Calculated properties

r2SCAN meta-GGA run on Sc6AsS3 (P2_1/m) finished: intraband plasma energy at the r2SCAN level = 1.70 eV, line resistivity at 8 nm linewidth and 300 K (square cross-section, r2SCAN) = 158.9 micro-ohm cm, phonon contribution to the electrical resistivity at 77 K (Ziman formula) = 20.76 micro-ohm cm, electron transport lifetime τtr at 300 K (Drude model, r2SCAN) = 11.4 fs, r2SCAN relative temperature coefficient of the electron-phonon resistivity, d(ln ρ)/dT, at 300 K = 0.374 % per K, resistivity anisotropy ρ_max/ρ_min (r2SCAN) = 1.41
r2SCAN meta-GGA run on Pd5SnSe2 (I4/mmm) finished: intraband plasma energy at the r2SCAN level = 2.92 eV, line resistivity at 8 nm linewidth and 300 K (square cross-section, r2SCAN) = 51.2 micro-ohm cm, electrical resistivity due to phonon scattering at 77 K, calculated with Ziman's formula and the r2SCAN functional = 8.31 micro-ohm cm, electron transport lifetime τtr at 300 K (Drude model, r2SCAN) = 12.2 fs, r2SCAN relative temperature coefficient of the electron-phonon resistivity, d(ln ρ)/dT, at 300 K = 0.354 % per K, resistivity anisotropy ρ_max/ρ_min (r2SCAN) = 4.92